Simulation summary

Calculations on AgAu<sub>4</sub>AlSn<sub>2</sub> [Pmm2, #25] (on the lattice of AgAu4InSn2) with GGA-PBEsol yield a density of electronic states g(E) within roughly 0.2 eV on either side of the Fermi level of 0.307 states/eV per atom.
With r²SCAN, we obtain for a film, in (010) orientation, of Sc<sub>2</sub>ZrNiAu<sub>2</sub>Al<sub>3</sub> (about 12 Å thick ({10-10} on the underlying hexagonal axes), with Hg for the outermost Au) a density of electronic states g(E) within roughly 0.2 eV on either side of the Fermi level of 0.560 states/eV per atom.
Calculations on CrB-type scandium monosilicide (-3% uniaxial strain along [010]) with r²SCAN yield a density of electronic states g(E) within roughly 0.2 eV on either side of the Fermi level of 0.482 states/eV per atom, an average electron speed at the Fermi level of 4.632 10⁵ m/s, a strain energy of 12.99 meV atom⁻¹ and a σ<sub>uniaxial</sub> (tensile > 0) of -7.874 GPa.
With HISS, we obtain for Y3Se2 [R-3c] a density of electronic states g(E) within roughly 0.2 eV on either side of the Fermi level of 0.601 states/eV per atom.
Calculations on V5W2 [R-3m] with HSE12s+SOC yield a density of electronic states g(E) within roughly 0.2 eV on either side of the Fermi level of 0.995 states/eV per atom.
Calculations on ordered In<sub>0.5</sub>Ga<sub>0.5</sub>Sb [P4/mmm, #123] (+3% uniaxial strain along [110], other dimensions held) with SCAN yield a density of electronic states g(E) within roughly 0.2 eV on either side of the Fermi level of 0.581 states/eV per atom and an average electron speed at the Fermi level of 8.875 10⁵ m/s.
With GGA-PBEsol, we obtain for Nb<sub>3</sub>Se [Pm-3n, #223] a density of electronic states g(E) within roughly 0.2 eV on either side of the Fermi level of 0.626 states/eV per atom.
With optPBE-vdW, we obtain for MgScPt<sub>4</sub>Ga<sub>2</sub> [Amm2, #38] a density of electronic states g(E) within roughly 0.2 eV on either side of the Fermi level of 0.340 states/eV per atom.
Calculations on YHfP2 [R-3m] with WC yield a density of electronic states g(E) within roughly 0.2 eV on either side of the Fermi level of 0.359 states/eV per atom and an average electron speed at the Fermi level of 6.732 10⁵ m/s.
Calculations on CaCoGe [P4/nmm, #129] with HSE12s yield a density of electronic states g(E) within roughly 0.2 eV on either side of the Fermi level of 0.347 states/eV per atom, a Hill shear modulus of 47.28 GPa, an E<sub>VRH</sub> of 112.5 GPa, a C11 of 177.6 GPa, a C12 of 16.47 GPa and a C13 of 37.08 GPa.
Calculations on SmInTe2 [R-3m] with GGA-PBEsol yield a density of electronic states g(E) within roughly 0.2 eV on either side of the Fermi level of 2.922 states/eV per atom, an average electron speed at the Fermi level of 0.782 10⁵ m/s, a spin polarisation in the vicinity of the Fermi level of 84.05 % and a highest spin magnetic moment among all atomic sites of 5.395 μ_B.
Calculations on Ir (iridium) (-1.6% biaxial strain in the (111) plane) with HSE yield a density of electronic states g(E) within roughly 0.2 eV on either side of the Fermi level of 0.690 states/eV per atom and an average electron speed at the Fermi level of 9.800 10⁵ m/s.
Calculations on a film, in (001) orientation, of Ni<sub>4</sub>Au<sub>2</sub>Sn<sub>7</sub> (about 8 Å thick (on the ordered crystal's own axes), with Pb for the outermost Sn) with OFR2 yield a density of electronic states g(E) within roughly 0.2 eV on either side of the Fermi level of 0.618 states/eV per atom.
Calculations on Mg<sub>2</sub>RuGa<sub>3</sub> [R-3m, #166] (-1% biaxial strain in the (0001) plane) with r²SCAN+D3(BJ)+SOC yield a density of electronic states g(E) within roughly 0.2 eV on either side of the Fermi level of 0.350 states/eV per atom, a strain energy of 1.979 meV atom⁻¹ and a mean in-plane normal stress in the tension-positive convention of -2.061 GPa.
Calculations on Y<sub>2</sub>ZnFe<sub>3</sub> [R-3m, #166] with HSE yield a density of electronic states g(E) within roughly 0.2 eV on either side of the Fermi level of 0.519 states/eV per atom, a spin polarisation in the vicinity of the Fermi level of 6.30 % and a highest spin magnetic moment among all atomic sites of 3.140 μ_B.
Calculations on ScMn<sub>2</sub>Al<sub>4</sub> [I4/mmm, #139] (on the lattice of ScMn2Ga4) with HISS yield a density of electronic states g(E) within roughly 0.2 eV on either side of the Fermi level of 0.376 states/eV per atom, a spin polarisation in the vicinity of the Fermi level of -18.07 % and a highest spin magnetic moment among all atomic sites of 4.083 μ_B.
Calculations on TaTiNbAu [P4mm] with HSE yield a density of electronic states g(E) within roughly 0.2 eV on either side of the Fermi level of 0.711 states/eV per atom and an average electron speed at the Fermi level of 4.331 10⁵ m/s.
With r²SCAN, we obtain for LaAg<sub>4</sub> [I4/mmm, #139] a density of electronic states g(E) within roughly 0.2 eV on either side of the Fermi level of 0.411 states/eV per atom, an orientationally averaged unscreened plasma frequency of 4.797 eV, an in-plane Drude plasma frequency of 5.057 eV, a Drude ħω_p (c-axis component) of 4.229 eV, a mean ρ<sub>0</sub> × λ over crystal directions of 15.88 10⁻¹⁶ Ω m² and a ρλ figure of merit for basal-plane transport of 14.40 10⁻¹⁶ Ω m².
With HSE, we obtain for AlB2-type tantalum diboride (-1% uniaxial strain along [11-20]) a density of electronic states g(E) within roughly 0.2 eV on either side of the Fermi level of 0.277 states/eV per atom, an average electron speed at the Fermi level of 10.44 10⁵ m/s, a strain energy of 1.635 meV atom⁻¹ and a σ<sub>uniaxial</sub> (tensile > 0) of -5.915 GPa.
With r²SCAN+rVV10, we obtain for Sc<sub>2</sub>HfInC [P4/mmm, #123] (+1.5% uniaxial strain along [110], other dimensions held) a density of electronic states g(E) within roughly 0.2 eV on either side of the Fermi level of 0.397 states/eV per atom.
With GGA-PBEsol, we obtain for Co<sub>2</sub>NiAl<sub>5</sub> [I4mm, #107] (+1.2% uniaxial strain along [100]) a density of electronic states g(E) within roughly 0.2 eV on either side of the Fermi level of 0.505 states/eV per atom, a strain energy of 0.322 meV atom⁻¹ and a σ<sub>uniaxial</sub> (tensile > 0) of 1.098 GPa.
Calculations on an isolated sheet of Ta<sub>3</sub>Te<sub>2</sub> [I4/mmm, #139] (2 layers) with HSE06+D3(BJ) yield a density of electronic states g(E) within roughly 0.2 eV on either side of the Fermi level of 0.408 states/eV per atom.
Calculations on Hf<sub>3</sub>Si<sub>2</sub> [P4/mbm, #127] with HSE03 yield a density of electronic states g(E) within roughly 0.2 eV on either side of the Fermi level of 0.534 states/eV per atom.
With PBEsol+SOC, we obtain for HfIr2Si2 [I4/mmm] (on the lattice of HfNi2Si2) a density of electronic states g(E) within roughly 0.2 eV on either side of the Fermi level of 0.293 states/eV per atom.
With TM, we obtain for Ba<sub>2</sub>CuZnGa<sub>2</sub> [P-6m2, #187] a density of electronic states g(E) within roughly 0.2 eV on either side of the Fermi level of 1.002 states/eV per atom.
Calculations on the (110) surface of BaCaZn [P4/nmm] (10.9 Å film) with r²SCAN yield a density of electronic states g(E) within roughly 0.2 eV on either side of the Fermi level of 0.999 states/eV per atom.
With LDA, we obtain for B20 PtAl [P213] a density of electronic states g(E) within roughly 0.2 eV on either side of the Fermi level of 0.198 states/eV per atom.
Calculations on HfTaNbWC<sub>4</sub> [Cm, #8] (-1% uniaxial strain along [001]) with r²SCAN yield a density of electronic states g(E) within roughly 0.2 eV on either side of the Fermi level of 0.295 states/eV per atom, a strain energy of 1.805 meV atom⁻¹ and a σ<sub>uniaxial</sub> (tensile > 0) of -5.158 GPa.
Calculations on Sn<sub>2</sub>SiC [P3m1, #156] (-1% uniaxial strain along [0001]) with HSE yield a density of electronic states g(E) within roughly 0.2 eV on either side of the Fermi level of 0.077 states/eV per atom, a strain energy of 1.292 meV atom⁻¹ and a σ<sub>uniaxial</sub> (tensile > 0) of -1.939 GPa.
With GFN1-xTB (tight binding), we obtain for Si<sub>2</sub>CGe [Pmm2, #25] a density of electronic states g(E) within roughly 0.2 eV on either side of the Fermi level of 0.118 states/eV per atom.
With GGA-PBEsol, we obtain for AgCuCl<sub>6</sub> [R-3, #148] (at 3 GPa) a density of electronic states g(E) within roughly 0.2 eV on either side of the Fermi level of 0.923 states/eV per atom.
With r²SCAN+D3(BJ)-ATM, we obtain for HfPdCu [I4mm, #107] a density of electronic states g(E) within roughly 0.2 eV on either side of the Fermi level of 0.359 states/eV per atom and an average electron speed at the Fermi level of 5.348 10⁵ m/s.